Simulation summary

r²SCAN predicts that WIr2 [P21/m] has a conventional cell volume of 263.3 Å³ and a number of formula units Z of 6.
GGA-PBEsol predicts that barium metatantalate [C2/m] has a conventional cell volume of 279.0 Å³ and a number of atoms in the cell of 18.